First-principles data

Calculations on CuAm2(SO4)2(TeO3)2 (P-1) with r²SCAN+U yield a distance to the convex hull of 0.0 meV atom⁻¹, a mass density of 6.14 g/cm^3 and a ΔH_f (incl. SOC) of -1.930 eV per atom.
Calculations on Mo3SeCl7 (Cm) with r²SCAN+U+rVV10 yield a distance to the convex hull of 165 meV atom⁻¹ and a mass density of 4.02 g/cm^3.
Calculations on TlBaPS4 (P21/m) with r²SCAN+rVV10 yield a distance to the convex hull of 0.0 meV atom⁻¹, a cohesive energy (E_coh) of 4.05 eV per atom, a mass density of 4.45 g/cm^3 and a ΔH_f (incl. SOC) of -1.111 eV per atom.
Calculations on SmBr3 (Cmcm) with r²SCAN+rVV10 (remark: 4f levels left out) yield a distance to the convex hull of 0.0 meV atom⁻¹ and a mass density of 5.56 g/cm^3. Experiment gives it a density of 5.4 g/cm³ (rhombic).
Calculations on Mo2P4O15 (P21) with r²SCAN+U yield a distance to the convex hull of 0.0 meV atom⁻¹ and a mass density of 3.19 g/cm^3.
With r²SCAN, we obtain for CsLi2(SH)3 (P21/m) a distance to the convex hull of 0.0 meV atom⁻¹, a cohesive energy (E_coh) of 3.08 eV per atom and a mass density of 2.31 g/cm^3.
With r²SCAN+rVV10, we obtain for Sr2Ni2Cu (R-3m) a distance to the convex hull of 31 meV atom⁻¹, a cohesive energy (E_coh) of 3.57 eV per atom and a mass density of 4.59 g/cm^3.
With r²SCAN, we obtain for VPtSi (Pnma) a distance to the convex hull of 0.0 meV atom⁻¹, a cohesive energy (E_coh) of 5.79 eV per atom, a mass density of 10.53 g/cm^3 and a ΔH_f (incl. SOC) of -0.778 eV per atom.
With r²SCAN+rVV10, we obtain for ReOCl4 (P21/c) a distance to the convex hull of 0.0 meV atom⁻¹, a cohesive energy (E_coh) of 3.75 eV per atom, a mass density of 4.02 g/cm^3 and a ΔH_f (incl. SOC) of -1.057 eV per atom. Experiment gives ReOCl4 (phase not stated) a density of 3.76 g/cm³.
With r²SCAN+rVV10, we obtain for Te2BrCl (C2/m) a distance to the convex hull of 22 meV atom⁻¹, a cohesive energy (E_coh) of 2.32 eV per atom, a mass density of 4.87 g/cm^3 and a ΔH_f (incl. SOC) of -0.363 eV per atom.
Calculations on Sn2Ge2O7 (P-1) with r²SCAN yield a distance to the convex hull of 88 meV atom⁻¹, a cohesive energy (E_coh) of 4.78 eV per atom, a mass density of 5.48 g/cm^3 and a ΔH_f (incl. SOC) of -1.670 eV per atom.
Calculations on K2GaAs2 (P21/c) with r²SCAN+rVV10 yield a distance to the convex hull of 0.0 meV atom⁻¹, a cohesive energy (E_coh) of 2.81 eV per atom and a mass density of 3.21 g/cm^3.
Calculations on Cs4AgAuP2 (C2/m) with r²SCAN+rVV10 yield a distance to the convex hull of 0.0 meV atom⁻¹, a cohesive energy (E_coh) of 2.67 eV per atom, a mass density of 5.55 g/cm^3 and a ΔH_f (incl. SOC) of -0.517 eV per atom.
Calculations on Cu2CrO4 (I41/amd) with r²SCAN+U yield a distance to the convex hull of 97 meV atom⁻¹ and a mass density of 5.45 g/cm^3.
With r²SCAN+rVV10, we obtain for Ag2InAsSe4 (P1) a distance to the convex hull of 39 meV atom⁻¹, a cohesive energy (E_coh) of 3.14 eV per atom and a mass density of 6.59 g/cm^3.
Calculations on FeAlO(PO4) (P21/c) with r²SCAN+U yield a distance to the convex hull of 0.0 meV atom⁻¹ and a mass density of 3.14 g/cm^3. As measured, FeAlO(PO4) (monoclinic) has a density of 3.14 g/cm³ (calculated from X-ray cell).
Calculations on Al2V2O7 (C2/c) with r²SCAN+U yield a distance to the convex hull of 80 meV atom⁻¹ and a mass density of 3.54 g/cm^3.
With r²SCAN, we obtain for Sc2(CN2)3 (R-3c) a distance to the convex hull of 0.0 meV atom⁻¹, a cohesive energy (E_coh) of 6.29 eV per atom and a mass density of 2.35 g/cm^3.
With r²SCAN+U, we obtain for ZnMoF6 (C2/m) a distance to the convex hull of 0.0 meV atom⁻¹ and a mass density of 4.02 g/cm^3.
With r²SCAN, we obtain for BaCu2(PO4)2 (P-1) a distance to the convex hull of 18 meV atom⁻¹, a cohesive energy (E_coh) of 5.19 eV per atom and a mass density of 4.16 g/cm^3.
With r²SCAN, we obtain for Rb2Cu(SO4)2·6H2O (P21/c) a distance to the convex hull of 0.0 meV atom⁻¹, a cohesive energy (E_coh) of 3.87 eV per atom and a mass density of 2.61 g/cm^3. When it is measured, the density is 2.57 g/cm³.
Calculations on Cs5CaNi4F15 (P63/mmc) with r²SCAN+U yield a distance to the convex hull of 1 meV atom⁻¹ and a mass density of 4.80 g/cm^3.
With r²SCAN+rVV10, we obtain for SrAu2GeSe4 (I222) a distance to the convex hull of 33 meV atom⁻¹, a cohesive energy (E_coh) of 3.76 eV per atom, a mass density of 6.84 g/cm^3 and a ΔH_f (incl. SOC) of -0.695 eV per atom.
With r²SCAN+U, we obtain for K2NpMoO6 (I4/mmm) a distance to the convex hull of 168 meV atom⁻¹ and a mass density of 6.08 g/cm^3.
Calculations on NaClO2 (C2/c) with r²SCAN yield a distance to the convex hull of 339 meV atom⁻¹, a cohesive energy (E_coh) of 2.74 eV per atom and a mass density of 2.55 g/cm^3. When it is measured, the density is 2.5 g/cm³.
Calculations on CuV2S4 (F-43m) with r²SCAN yield a distance to the convex hull of 13 meV atom⁻¹, a cohesive energy (E_coh) of 4.58 eV per atom and a mass density of 4.09 g/cm^3. Experiment gives CuV2S4 (spinel, Fd-3m) a density of 4.12 g/cm³ (X-ray density).
Calculations on Mg2ScTaO6 (R3) with r²SCAN yield a distance to the convex hull of 15 meV atom⁻¹, a cohesive energy (E_coh) of 6.52 eV per atom, a mass density of 5.61 g/cm^3 and a ΔH_f (incl. SOC) of -3.272 eV per atom.
With r²SCAN, we obtain for MgMnScS4 (C2/c) a distance to the convex hull of 48 meV atom⁻¹, a cohesive energy (E_coh) of 4.52 eV per atom and a mass density of 2.90 g/cm^3.
With r²SCAN, we obtain for SiP2O7 (Pa-3) a distance to the convex hull of 39 meV atom⁻¹, a cohesive energy (E_coh) of 5.60 eV per atom and a mass density of 2.99 g/cm^3. In the lab, it shows a density of 3.232 g/cm³ (cubic high-temperature form, X-ray density, X-ray powder diffraction).
Calculations on C11H13NO (P21) with r²SCAN+rVV10 yield a distance to the convex hull of 121 meV atom⁻¹, a cohesive energy (E_coh) of 4.88 eV per atom and a mass density of 1.31 g/cm^3.
With r²SCAN+rVV10, we obtain for Ba4PSe2Cl (P2/m) a distance to the convex hull of 25 meV atom⁻¹, a cohesive energy (E_coh) of 4.57 eV per atom and a mass density of 4.55 g/cm^3.
Calculations on FeInAlF6 (C2) with r²SCAN+U yield a distance to the convex hull of 55 meV atom⁻¹ and a mass density of 3.65 g/cm^3.